[r2SCAN+rVV10] LaScO3(001)/GdScO3(001), coincidence cell 2: work per unit area to separate the interface into two free surfaces = 3.24 J m-2, shortest nearest-neighbour distance across the interface = 2.08 Å
[HSE06] Al6CoCu2Rh [P3m1, trigonal] (remark: doubtful: it includes the strain energy of another functional's geometry): formation enthalpy = -0.5 eV/atom
[PBEsol] Cu4SbSn [R-3m, rhombohedral]: lowest optical phonon frequency at Γ (imaginary shown as negative) = 28.87 cm⁻¹
[HSE03] Cu6GaHf [P4/mmm, tetragonal], on the lattice of HfRh6Ga: DOS within ~0.2 eV of EF = 0.434 states/eV per atom
[r²SCAN] Remeika phase La3Rh4Sn13: calculated energy band gap = 0.0 eV [measured: band gap = 0 eV (Pr3Rh4Sn13 type, cP40, a metal, no gap)]
[r2SCAN+rVV10] glassy 68.4TiO2–23.7La2O3–7.9Al2O3 (mol%) (remark: a learned potential made the glass): harmonic specific heat at 100 K = 0.200 J/(g K), harmonic specific heat at 150 K = 0.304 J/(g K), harmonic specific heat at 200 K = 0.384 J/(g K), harmonic specific heat at 250 K = 0.444 J/(g K), harmonic specific heat at 300 K = 0.488 J/(g K), harmonic specific heat at 400 K = 0.544 J/(g K)
[r²SCAN] CoRh2V3 [Cmmm, orthorhombic]: density of states at the Fermi energy = 0.86 per eV per atom
[r²SCAN] Ba2In15Sn2 [R-3m, rhombohedral]: ε1 at 633 nm = -27, imaginary part of the dielectric constant at a wavelength of 633 nm = 25
[r2SCAN + spin-orbit coupling] Ba2O6RhTe [R-3m, rhombohedral] (remark: The undoped crystal's own electrons and holes change the coefficient by 10 μV/K or more up to 10¹⁸ per cm³ at 900 K, and the second set's often at heavier doping and lower temperature too. Those values hang on the gap, and on giving electrons and holes the same relaxation time. r2SCAN usually makes a gap too narrow. HSE06 gives these bands a gap of 1.47 eV): undoped electrical conductivity over relaxation time along the a axis at 600 K = 0.0042 ×10¹⁸ per Ω m s, undoped electrical conductivity over relaxation time along the a axis at 900 K = 0.11 ×10¹⁸ per Ω m s, ratio of c-axis electrical conductivity to relaxation time at 600 K without doping = 0.00080 ×10¹⁸ per Ω m s, ratio of c-axis electrical conductivity to relaxation time at 900 K without doping = 0.015 ×10¹⁸ per Ω m s
[HSE06] Mg2O8P2Sr [P-3, trigonal]: high-frequency dielectric constant = 2.30, refraction index = 1.52, refractive index anisotropy (Δn) = 0.002, below-bandgap Fresnel reflectance = 0.042, αel = 13.4 Å³ per formula unit
[r²SCAN] Ba2Ir2Sn3Zn [Cm, monoclinic]: elastic tensor component C44 = 51.8 GPa, elastic tensor component C55 = 23.9 GPa, elastic tensor component C66 = 17.3 GPa, elastic tensor component C15 = 5.4 GPa, elastic tensor component C25 = -2.1 GPa, elastic tensor component C35 = -2.3 GPa
[HSE06] AgSn5Sr2 [I4mm, tetragonal], Ga substituting for Sn (GaSn) (8-fold site), 1 in 20: DOS within ~0.4 eV of EF = 0.346 states/eV per atom